Ba12Ag6Zn [Im-3, #204] was studied in r²SCAN, where its conventional cell volume equals 1648 Å³, its number of formula units Z equals 2 and its volume per atom equals 43.37 Å³.
Within r²SCAN, CaCoPt4AuSn [P4/mmm] is found to have a unit cell volume of 132.5 Å³ and a number of formula units Z of 1.
TaW3 [Ama2, #40] was studied in r²SCAN+rVV10, where its unit cell volume (Z = 4) equals 265.3 Å³.
Sr2GeI6 [R-3m, #166] was studied in r²SCAN+D3(BJ), where its volume of the conventional unit cell (hexagonal axes, 27 atoms) equals 1140 Å³.
MgPd2Ag [Fm-3m, #225] was studied in EAM (force field), where its unit cell volume (16 atoms) equals 271.9 Å³.
Within r²SCAN, LiMn2Ga [F-43m, #216] is found to have a conventional cell volume of 223.4 Å³ and a number of atoms in the cell of 16.
MnNiAl2 [P4/mmm] was studied in LDA, where its unit cell volume (4 atoms) equals 47.06 Å³ and its volume per atom equals 11.77 Å³.
Ba6S5 [C2/m, #12] was studied in PET-OMAD-S (machine-learned potential), where its unit cell volume (Z = 2) equals 755.7 Å³.
Within PBE, Cs2MnF4 [P21/m] is found to have a unit cell volume of 366.7 Å³ and a number of atoms in the cell of 14.
Within r²SCAN, MgNi6CdN2 [Fm-3m, #225] is found to have a conventional cell volume of 438.4 Å³, a number of formula units Z of 4 and a volume per atom of 10.96 Å³.
ordered ZnSe0.25S0.5Te0.25 [Amm2, #38] was studied in PET-MAD-S 1.6 (machine-learned potential), where its unit cell volume (16 atoms) equals 360.1 Å³.
Within vdW-DF2, MnTiO3-I is found to have a cell volume (hexagonal axes) of 343.5 Å³, a number of formula units Z of 6 and a volume per atom of 11.45 Å³.
Within PBE, LiBiZr2O6 [P4/mmm, #123] is found to have a conventional cell volume (Z = 1) of 140.6 Å³.
Al8C32PN15H32Br24 [P1, #1] was studied in r²SCAN+D4, where its cell volume (Z = 1) equals 1754 Å³ and its volume per atom equals 15.66 Å³.
Within r²SCAN, L21 Co2TiGa is found to have a unit cell volume of 196.6 Å³ and a number of atoms in the cell of 16.
Within r²SCAN, Na2Mg2Zr8In3N4 [P3m1, #156] is found to have a unit cell volume of 367.5 Å³, a number of formula units Z of 1 and a volume per atom of 19.34 Å³.
La2Sc5Zr3C2N8 [Cm, #8] was studied in r²SCAN, where its volume of the unit cell equals 538.8 Å³ and its number of formula units Z equals 2.
Fe4ZnGa [C2/m, #12] was studied in r²SCAN, where its unit cell volume equals 146.1 Å³, its number of formula units Z equals 2 and its volume per atom equals 12.17 Å³.
Within r²SCAN, Ba2PtZn6Al [R-3m, #166] is found to have a volume of the unit cell (hexagonal axes) of 675.6 Å³ and a number of atoms in the cell of 30.
BaPm2PdO5 [P4/mbm, #127] was studied in r²SCAN, where its cell volume V (18 atoms) equals 266.0 Å³.
Within r²SCAN, Sr2CuZn2Sb3 [P63/mmc] is found to have a volume of the unit cell of 429.9 Å³, a number of formula units Z of 2 and a volume per atom of 26.87 Å³.
Sc2PdCuAl4 [Amm2, #38] was studied in PBEsol, where its cell volume V equals 264.3 Å³ and its number of formula units Z equals 2.
Within r²SCAN, CuIn [Pnma, #62] is found to have a unit cell volume of 138.8 Å³ and a number of formula units Z of 4.
Pb2CoZnO4 [P4/mmm, #123] was studied in PBEsol, where its unit cell volume equals 117.5 Å³ and its number of atoms in the cell equals 8.
Sc3YN2 [P6_3/mmc, #194] was studied in r²SCAN, where its unit cell volume equals 203.0 Å³ and its number of atoms in the cell equals 12.
Within r²SCAN, Ca3Ta4O12 [R32, #155] is found to have a unit cell volume (hexagonal axes) of 725.6 Å³ and a number of atoms in the cell of 57.
Within r²SCAN, FeB-type TiSi [Pnma, #62] is found to have a volume of the conventional unit cell (Z = 4) of 117.9 Å³.
Within r²SCAN, V5CuC2 [Immm] is found to have a unit cell volume (Z = 2) of 177.7 Å³.
BiSbSe3 [R3m, #160] was studied in PET-MAD-S 1.6+D3(BJ) (machine-learned potential), where its volume of the unit cell (hexagonal axes) equals 418.3 Å³ and its number of formula units Z equals 3.
BaSrTiNbO6 [F-43m] was studied in SevenNet-l3i5 (machine-learned potential), where its volume of the unit cell (40 atoms) equals 534.6 Å³.
Within PBE, cubic InN is found to have a volume of the conventional unit cell of 128.9 Å³ and a number of formula units Z of 4.
Within r²SCAN+U, MnPdF6 [P-31c] is found to have a unit-cell volume of 201.9 Å³, a number of formula units Z of 2 and a volume per atom of 12.62 Å³.